We ran PET-OMat-S+D3(BJ) (machine-learned potential) on K2VCl3F (Immm) (remark: not the ground state) and found that its volume of the unit cell (14 atoms) is 331.6 Å³ and its volume per atom is 23.68 Å³.

We ran r²SCAN on TiHfO4 (P2_1/m, No. 11) and found that its unit cell volume (12 atoms) is 128.7 Å³.

We ran PET-OMat-S (machine-learned potential) on Cu2SrSiTe4 (I222, No. 23) and found that its cell volume V is 474.9 Å³, its number of formula units Z is 2 and its volume per atom is 29.68 Å³.

We ran PBEsol on CoS2 (C2/m) and found that its volume of the conventional unit cell is 417.0 Å³ and its number of formula units Z is 10.

When Ir2Co3 (I4/mmm) is calculated with r²SCAN (remark: doubtful), the unit-cell volume (Z = 2) is 123.1 Å³ and the volume per atom is 12.31 Å³.

We ran LDA on MgCdZn2O4 (Imm2) (remark: doubtful: the cells may differ in a second way, such as a distortion that only some of them made, so their differences needn't come from the stated change) and found that its unit cell volume is 333.3 Å³, its number of atoms in the cell is 32 and its volume per atom is 10.42 Å³.

We ran HSE06+D3(BJ) on AlSF (P2_1/m, No. 11) and found that its unit-cell volume (Z = 2) is 110.7 Å³.

We ran PBEsol on Cs2MnF2Br4 (I4/mmm) and found that its volume of the conventional unit cell is 545.3 Å³ and its number of formula units Z is 2.

We ran r²SCAN on BiBa5PO2 (Cm, No. 8) and found that its volume of the unit cell (Z = 2) is 586.1 Å³.

When LiSb4Se4S4 (F-43m, No. 216) is calculated with r²SCAN+rVV10, the cell volume (Z = 4) is 1263 Å³.

When RuTiW4Ta4 (P-1, No. 2) is calculated with r²SCAN, the unit cell volume is 164.2 Å³ and the number of atoms in the cell is 10.

When Ni3Ca2 (P-3m1, No. 164) is calculated with r²SCAN, the unit cell volume is 111.0 Å³, the number of formula units Z is 1 and the volume per atom is 22.20 Å³.